Simulation summary

lanthanum palladium silicide LaPdSi (space group P2<sub>1</sub>/c, #14) / DFT-r2SCAN / Si–Si nearest-neighbor distance 2.38 Å / shortest Pd–Si bond length 2.44 Å / shortest La–Pd bond length 2.98 Å
sodium promethium yttrium telluride Na<sub>2</sub>PmYTe<sub>4</sub> (space group P2/m, #10) / r²SCAN+rVV10 / shortest Y–Te bond length 3.09 Å / shortest Pm–Te bond length 3.14 Å / shortest Na–Te bond length 3.19 Å
Zr<sub>3</sub>NiIr<sub>2</sub>GaAl<sub>2</sub> (space group Amm2, #38) / DFT-r2SCAN / shortest Ni–Al bond length 2.46 Å / shortest Ni–Ga bond length 2.48 Å / shortest Ir–Al bond length 2.70 Å / shortest Zr–Ir bond length 2.75 Å
Ta7Al6 (space group R-3m) / DFT-r2SCAN / Ta–Ta nearest-neighbor distance 2.46 Å / Al–Al nearest-neighbor distance 2.56 Å / shortest Ta–Al bond length 2.68 Å
NaCuTeSe<sub>3</sub> (space group P2<sub>1</sub>/m, #11) / r²SCAN+rVV10 / shortest Cu–Se bond length 2.45 Å / shortest Te–Se bond length 2.73 Å / shortest Na–Se bond length 3.04 Å
Rb<sub>5</sub>OBrCl<sub>2</sub> (space group Immm, #71) / r²SCAN+rVV10 / shortest Rb–O bond length 2.62 Å / shortest Rb–Cl bond length 3.23 Å / shortest Rb–Br bond length 3.75 Å
Tl<sub>2</sub>HfI<sub>5</sub>Cl (space group I4mm, #107) / r²SCAN+rVV10 / shortest Hf–Cl bond length 2.39 Å / shortest Hf–I bond length 2.80 Å / shortest Tl–I bond length 3.69 Å
RbZnScSe3 (space group Cmcm) / r²SCAN+rVV10 / shortest Zn–Se bond length 2.41 Å / shortest Sc–Se bond length 2.73 Å / shortest Rb–Se bond length 3.42 Å
Mn-Au-Al compound MnAu<sub>3</sub>Al (space group Cmcm, #63) / DFT-r2SCAN / shortest Au–Al bond length 2.71 Å / shortest Mn–Au bond length 2.73 Å
Ba4PtAg (space group C2/c) / r²SCAN+rVV10 / shortest Ba–Pt bond length 3.07 Å / shortest Ba–Ag bond length 3.26 Å
silver cobalt selenide AgCoSe<sub>2</sub> (space group R-3m, #166) / DFT-r2SCAN / shortest Co–Se bond length 2.37 Å / shortest Ag–Se bond length 2.50 Å
Ca3Pd2Zn (space group Pnma) / DFT-r2SCAN / shortest Pd–Zn bond length 2.53 Å / shortest Ca–Zn bond length 3.02 Å / shortest Ca–Pd bond length 3.06 Å
tungsten osmium boride W<sub>2</sub>OsB<sub>2</sub> (space group Pnnm, #58) / DFT-r2SCAN / B–B nearest-neighbor distance 1.86 Å / shortest Os–B bond length 2.18 Å / shortest W–B bond length 2.29 Å
Ca-Sc-Zn compound Ca<sub>2</sub>ScZn<sub>3</sub> (space group Cmmm, #65) / DFT-r2SCAN / shortest Sc–Zn bond length 2.83 Å / shortest Ca–Zn bond length 2.96 Å
strontium palladium tin arsenide SrPd<sub>4</sub>SnAs<sub>2</sub> (space group P4/mmm, #123) / DFT-r2SCAN / shortest Pd–As bond length 2.53 Å / shortest Pd–Sn bond length 2.68 Å / shortest Sr–Pd bond length 3.34 Å
AsI<sub>3</sub>F<sub>6</sub> (space group P-1, #2) / r²SCAN+rVV10 / shortest As–F bond length 1.72 Å / shortest I–F bond length 2.65 Å / I–I nearest-neighbor distance 2.67 Å